Computed values

formula & symmetry & functional & average interband ε₂ between 800 and 2500 nm \\
\hline
RhTi$_{3}$Se$_{6}$ & R-3 & r2SCAN & 25 \\
ScHf2Pd4Si4 & Immm & r2SCAN & 23 \\
Sr2Ga3Si2 & C2/m & r2SCAN & 20 \\
TiRhPdAu & Pmmm & r2SCAN & 30 \\
Sr$_{2}$PtGe$_{2}$ & C2/m & r2SCAN & 17 \\
Mg$_{3}$Ga$_{2}$ & R-3c & r2SCAN & 33 \\
La$_{3}$In$_{2}$Ga & P-3m1 & r2SCAN & 39 \\
ZrIr & Cmcm & r2SCAN & 35 \\
Nb10Ga3Sn3 & Fmm2 & r2SCAN & 39 \\
Y$_{3}$GeS$_{2}$ & Immm & r2SCAN & 4.2 \\
Sr$_{2}$PtP & P2$_{1}$/m & r2SCAN+rVV10 & 7.6 \\
SrLa3Co & Cmmm & r2SCAN & 37 \\